Computed values

## monoclinic Cs₂K₂RuO₄ (#12), for T = 300 K
r2SCAN results
lattice thermal conductivity κ_L: 1.4 W/m-K
κ_L (isotopically pure): 1.4 W/m-K
phonon thermal conductivity κ_ph in grains of size 100 nm: 1.1 W/m-K
phonon thermal diffusivity: 0.81 mm²/s
isochoric heat capacity per unit volume: 1.69 MJ/(m³ K)
heat-capacity-weighted anharmonic phonon linewidth as a percentage of frequency: 5.0

## monoclinic La₂CoCrO₆ (#14), for T = 300 K
r2SCAN+U results
lattice thermal conductivity κ_L: 5.4 W/m-K
κ_L (isotopically pure): 5.4 W/m-K
phonon thermal conductivity κ_ph in grains of size 100 nm: 3.6 W/m-K
phonon thermal diffusivity: 1.9 mm²/s
isochoric heat capacity per unit volume: 2.85 MJ/(m³ K)
heat-capacity-weighted anharmonic phonon linewidth as a percentage of frequency: 2.1

## trigonal LaRh₂O₆ (#162)
r2SCAN results
O 2p orbital occupancy per atom: 4.8
normalized first moment of the occupied O 2p projected density of states about the VBM: -3.57 eV

## Al7P2As2Sb3 (R3m)
HSE06 results
ΔE_f: -0.45 eV per atom

## BiSn3Se6 (P21/m)
r2SCAN+rVV10 results
remark: metallic, and in good metals electrons carry most of the heat
K/μ: 2.18
longitudinal wave speed c_L: 2.85 km s⁻¹
transverse acoustic velocity: 1.52 km s⁻¹
mean sound velocity v_m: 1.70 km s⁻¹
Debye temperature: 167 K
κ_min: 0.36 W/m-K

## P-4m2 InGaSb2(100) [zincblende (110)] on F-43m GaSb(110)
HSE06 results
remark: not checked against measurements
valence band discontinuity ΔE_v (positive if higher in InGaSb₂): 0.12 eV
conduction band discontinuity ΔE_c (positive if higher in InGaSb₂): -0.41 eV

## orthorhombic Sr₃Sn₂O₇ (#63), O vacancy, 4c site (0, 0.68, 0.25), most favorable growth conditions for this defect
r2SCAN with HSE06 band edges results
remark: further charges may be stable; The perfect crystal gains by a distortion that a defect or a carrier set off in another calculation, so it is probably unstable at 0 K, and these numbers are for the undistorted form
energy of formation for net charge +2 with the electron chemical potential at the VBM: -4.30 eV
energy of formation for net charge +1 with the electron chemical potential at the VBM: -1.34 eV
energy of formation for net charge 0 with the electron chemical potential at the VBM: 1.49 eV

## Au2ScInO4 (P-3m1)
HSE06 results
ΔE_f: -1.66 eV per atom

## monoclinic Hf₅InN₄ (#6)
r2SCAN+D3(BJ) results
volume: 14.0 Å³ per atom

## tetragonal ordered AgIn₀.₅Ga₀.₅Te₂(101) (#82), outermost layer Te, subsurface In and, on the other side, outermost layer Ag, subsurface Te and Ag
r2SCAN+rVV10 results
average surface energy of the two slab faces: 0.42 J/m2
mean direction-averaged surface stress (tensile positive): 0.1 N/m

## orthorhombic KPaUO₆ (#74)
r2SCAN + spin-orbit coupling results
energy separation of the spin-split valence bands: 0.00 meV
valence-band spin-splitting constant: 0.00 eV Å
energy separation of the spin-split conduction bands: 0.00 meV
k-linear conduction-band spin-splitting coefficient: 0.00 eV Å

## rhombohedral Bi₃ScO₆ (#148), p-type conduction
HSE06 + spin-orbit coupling results
peak relaxation-time-normalized power factor at 300 K: 13 ×10¹⁰ W/(m K² s)
peak relaxation-time-normalized power factor at 600 K: 15 ×10¹⁰ W/(m K² s)
peak relaxation-time-normalized power factor at 900 K: 16 ×10¹⁰ W/(m K² s)